When CaMg₁₁Ag (C2/m) is calculated with DFT-r2SCAN, the average QTAIM charge of Ca is 1.33 e, the average QTAIM charge of Mg is 0.68 e and the average QTAIM charge of Ag is -4.92 e.
When a-(TiO₂)₀.₇₈₅(Nb₂O₅)₀.₁₀₅(ZnO)₀.₁₁ is calculated with r²SCAN+rVV10 (remark: a learned potential made the glass), the ρ is 4.232 g/cm^3, the modulus of elasticity in tension is 117.244 GPa, the mean coordination of the cations is 5.590, the mean bond length ⟨d⟩ is 1.952 Å and the ΔE_form is -3.086 eV/atom.
We ran DFT-HSE06 on NiPd₄AlP (P4/mmm) and found that its computed energy gap is 0.00 eV.
We ran r²SCAN + SOC on conduction electrons in Ga₂Se₂S (Cc) and found that its Seebeck coefficient at room temperature and a carrier concentration of 1e+18 cm⁻³ is -305 uV/K, its Seebeck coefficient at room temperature and a carrier concentration of 1e+19 cm⁻³ is -130 uV/K and its Seebeck coefficient at room temperature and a carrier concentration of 1e+20 cm⁻³ is -36 uV/K.